DFT results

At the r2SCAN+rVV10 level, monoclinic YbBrCl2 in C2/m, No. 12 shows an energy above hull (E_hull) of 0.0 meV atom⁻¹, a cohesive energy of the solid of 3.81 eV atom⁻¹, a theoretical density of 4.50 g/cm3 and an energy of formation including the spin-orbit interaction of -2.247 eV atom⁻¹.